Calculated properties

At the r2SCAN level, Sc4S5 (#87) shows a magnetic moment of 0.00 Bohr magnetons per atom.
According to WC, ordered In0.75Ga0.25N (#166) (remark: doubtful: the gap is so narrow that the bands may be inverted) has a m_e* of 0.08 m0.
According to r2SCAN, Li2SO4·H2O (#4) has an electronic part of the relative permittivity (ε_el) of 2.19, a min ω_opt(Γ) of 75 1/cm and a frequency of the highest optical mode at the Γ point (LO–TO splitting included) of 3661 1/cm.
According to MACE-MPA-0+D3(BJ) (machine-learned potential), a 2D form of BiSb3Te6 (#6) (1 layer) has a cleaving energy of 0.50 J m⁻².